First-principles data

* FeCo4ZnGa2 [P4/mmm]: hybrid DFT (HSE06) magnetization M 0.98 Bohr magnetons per atom
* Ni2PtCo7 [P3m1]: DFT-PBEsol magnetization M 1.31 Bohr magnetons per atom
* CaV3O8 [C2/m]: r2SCAN+U magnetization M 0.08 Bohr magnetons per atom
* Sn2WSe2 [P63/mmc]: rev-vdW-DF2 magnetization M 0.00 Bohr magnetons per atom